Computed values

Task: estimate the r2SCAN result for Ba2PCl (R-3m).
Answer: volume of the conventional unit cell (hexagonal axes, Z = 3) 425.9 Å³

Task: estimate the HSE06 result for Zr3Te2S4 (P3m1).
Answer: cell volume 255.0 Å³ and number of formula units Z 1

Task: estimate the PW91 result for CaGaGeH (P3m1).
Answer: unit cell volume (Z = 1) 71.86 Å³

Q: What does r2SCAN give for HfTa2C3 (Immm)?
A: The volume of the unit cell (12 atoms) is 138.0 Å³.

Task: estimate the PBE result for CeNi4Si (Cmmm).
Answer: conventional cell volume 167.0 Å³ and number of formula units Z 2

Task: estimate the r²SCAN+rVV10 result for Mg3Sc3Rh2 (P-62m).
Answer: unit-cell volume (8 atoms) 157.3 Å³ and volume per atom 19.66 Å³

Task: estimate the r2SCAN result for TaNb6Mo2 (C2/m).
Answer: volume of the unit cell (18 atoms) 313.4 Å³

Q: What does r2SCAN give for Sr2SnNbO6 (P4/mmm)?
A: The unit cell volume (Z = 1) is 134.1 Å³.

Task: estimate the r²SCANh result for PbSn15S32 (R-3m).
Answer: volume of the conventional unit cell (hexagonal axes, 144 atoms) 3410 Å³

Q: What does r²SCAN+rVV10 give for TcC5O5Br (Pnma)?
A: The unit cell volume (48 atoms) is 789.6 Å³.

Task: estimate the r²SCAN+U result for Sr4NiRe2O12 (R-3m).
Answer: unit cell volume (hexagonal axes, 57 atoms) 707.9 Å³

Q: What does r2SCAN give for alpha-PbO2-type GeO2 (Pbcn)?
A: The cell volume V (Z = 4) is 109.6 Å³ and the volume per atom is 9.130 Å³.

Task: estimate the GFN1-xTB (tight binding) result for PtS2 (P-3m1).
Answer: volume of the conventional unit cell (3 atoms) 48.44 Å³

Q: What does MACE-MPA-0 (machine-learned potential) give for BaSnO3 (R32)?
A: The unit cell volume (hexagonal axes, Z = 6) is 501.8 Å³.

Task: estimate the r²SCAN+rVV10 result for MgSn3As2Br2 (R-3m).
Answer: unit cell volume (hexagonal axes) 714.2 Å³ and number of formula units Z 3

Q: What does r2SCAN give for Ba5Ga6O14 (Cmc2_1)?
A: The volume of the conventional unit cell is 1621 Å³ and the number of formula units Z is 4.

Q: What does r2SCAN give for Ca2Cd2ZnTe5 (R3m)?
A: The conventional cell volume (hexagonal axes, 30 atoms) is 1116 Å³ and the volume per atom is 37.20 Å³.

Task: estimate the LDA result for Mg6Al2N (Fm-3m).
Answer: unit-cell volume 637.4 Å³ and number of atoms in the cell 36

Task: estimate the r²SCAN+SOC result for Ti2TaGe (P4/mmm).
Answer: volume of the unit cell (Z = 1) 65.28 Å³ and volume per atom 16.32 Å³

Task: estimate the PET-OMat-S+D3(BJ) (machine-learned potential) result for W2S3Se (Pmn21).
Answer: volume of the conventional unit cell 218.5 Å³, number of formula units Z 2 and volume per atom 18.21 Å³

Task: estimate the PBEsol result for Sc3WRu4 (P4/mmm).
Answer: volume of the conventional unit cell (Z = 1) 124.4 Å³

Q: What does r²SCAN+SOC give for Pt4AlGa3Ge4 (P-43m)?
A: The cell volume V is 210.3 Å³ and the number of atoms in the cell is 12.

Task: estimate the PET-MAD-S 1.6 (machine-learned potential) result for CsRbNa2S2 (P4mm).
Answer: volume of the conventional unit cell 173.1 Å³ and number of atoms in the cell 6

Task: estimate the r2SCAN result for GdReB2 (Pnma).
Answer: conventional cell volume (16 atoms) 205.1 Å³ and volume per atom 12.82 Å³

Q: What does SevenNet-l3i5 (machine-learned potential) give for NaNbOH3 (P-1) (remark: doubtful: it relaxed to a cell whose proportions differ from the given one's by over 8%)?
A: The volume of the conventional unit cell (12 atoms) is 142.8 Å³.

Task: estimate the r²SCANh result for BaSrNH (R3m).
Answer: conventional cell volume (hexagonal axes, 12 atoms) 261.0 Å³

Q: What does r2SCAN give for CuAlSi2N4 (Pc)?
A: The cell volume is 158.2 Å³ and the number of atoms in the cell is 16.

Task: estimate the PBE result for Zr2NiZnGe2 (Immm).
Answer: cell volume V (Z = 2) 201.0 Å³

Task: estimate the r²SCAN+U result for SrMo2O4 (Cmcm).
Answer: cell volume 355.9 Å³ and number of formula units Z 4

Task: estimate the PBE result for fcc Cu.
Answer: unit cell volume 48.26 Å³ and number of atoms in the cell 4

Task: estimate the r2SCAN result for Tl2Cu2ZrSe4 (C2/m).
Answer: cell volume V 425.5 Å³ and number of formula units Z 2

Task: estimate the r2SCAN result for BaSrSiO4 (Pnma).
Answer: unit cell volume 413.6 Å³ and number of atoms in the cell 28